compound	space group	system	method	remark	result
cubic Ti6AuZn	Pm-3, no. 200	-	r2SCAN	-	cell volume per atom 16 A^3/atom
orthorhombic BaHgSe2	Pmc21, no. 26	substitutional lanthanum on the mercury site, site 2b at 0.5 0.14 0.51, in the growth that favours it most	r2SCAN+rVV10 with HSE06 band edges	further charges may be stable	defect formation energy at the valence band maximum (q = +1) 0.15 eV
monoclinic Mg2Te2O7	Cm, no. 8	-	r2SCAN	-	mean on-site interatomic force constant (IFC) for Mg 168 N/m; mean on-site interatomic force constant (IFC) for Te 630 N/m; mean on-site interatomic force constant (IFC) for O 240 N/m
Mg3Ga2Se6	C2	temperature: 300	r2SCAN	-	κph ∥ c (300 K, BTE, r2SCAN) 6.88 W m⁻¹ K⁻¹
YbOs2Si2	I4/mmm	(103) surface, ending in Os over Si	r2SCAN	-	electron work function 4.4 eV
RhPt5Zn6	P2/m	-	r2SCAN	-	g(EF) 0.24 per eV per atom
tetragonal BeIn2Se4	I-42m, no. 121	at 600 K	r2SCAN+rVV10	-	κph 3.2 W m⁻¹ K⁻¹; lattice thermal conductivity κl in the absence of isotopic disorder 3.2 W m⁻¹ K⁻¹; phonon thermal conductivity for a grain size of 100 nm 2.0 W m⁻¹ K⁻¹; lattice thermal diffusivity (D_lat) 2.0 mm²/s; constant-volume volumetric heat capacity ρc_v 1.58 MJ/(m³ K); mode-heat-capacity-weighted average anharmonic linewidth as a percentage of frequency 2.9
MnPd4Cu2Te	R-3m	-	r2SCAN	-	largest magnetic moment from the spin density integrated over an atomic sphere 4.19 μ_B
tetragonal ordered CdSn0.5Si0.5P2	I-4, no. 82	electrons in the conduction band	HSE06 + SOC	-	Seebeck coefficient (1e+18 cm⁻³ doping, 300 K) -258 μV K⁻¹; Seebeck coefficient (1e+19 cm⁻³ doping, 300 K) -109 μV K⁻¹; Seebeck coefficient (1e+20 cm⁻³ doping, 300 K) -76 μV K⁻¹; Seebeck coefficient (1e+21 cm⁻³ doping, 300 K) -41 μV K⁻¹
orthorhombic SiTe	Cmc21, no. 36	-	r2SCAN+rVV10	-	hole effective mass along [001] 0.30 m_0; hole effective mass along b 1.2 m_0; hole mass along the a-axis 2.4 m_0
orthorhombic PbGeSi2O8	Immm, no. 71	-	r2SCAN	-	density ρ 6.668 g/cm3; average nearest-neighbor distance 1.832 Å; a 5.825 Å; lattice parameter b 6.182 Å; length of lattice vector c 6.418 Å; mean bond length between the Pb site and its 6 nearest neighbours 2.080 Å
α-MoB(001) on a tetragonal Ca4As2O(001) substrate	-	-	r2SCAN+rVV10	this method failed a lab check: work of separation	work of separation W_sep 1.34 J/m2
orthorhombic Zr4CN(110)	Imma, no. 74	Zr4CN termination above Zr4CN	r2SCAN	-	C surface-atom displacement along the outward normal, referenced to the slab center 0.08 Å; N surface-atom displacement along the outward normal, referenced to the slab center 0.05 Å
triclinic CaAsO3	P-1, no. 2	-	r2SCAN	-	C45 4.8 GPa; C46 4.1 GPa; C56 10.8 GPa
cubic Tl2SnCl6	Fm-3m, no. 225	-	HSE06	-	computed band gap 3.6 eV
trigonal ordered W0.5Mo0.5SeS	P-3m1, no. 164	-	r2SCAN+rVV10	-	shear modulus G 39.0 GPa; Young's modulus (Y) 94.8 GPa; transverse contraction ratio 0.21; density ρ 7.19 g/cm3; modulus of hydrostatic compression 40.1 GPa; AU 5.1